Simulation summary

BaSr3Ti4O12 (I4mm), lead substituting for titanium (Pb_{Ti}) by r2SCAN, against HSE06's band edges -> defect's donor level, below the conduction-band bottom 3.13 eV, defect's acceptor level, above the valence-band top 3.08 eV, defect's deepest level, from the nearer band edge 0.26 eV
rock-salt ZnO (Fm-3m), interstitial F by r2SCAN, against HSE06's band edges -> defect's donor level, below the conduction-band bottom 0.56 eV, defect's deepest level, from the nearer band edge 0.56 eV, defect's acceptor level, above the valence-band top 2.17 eV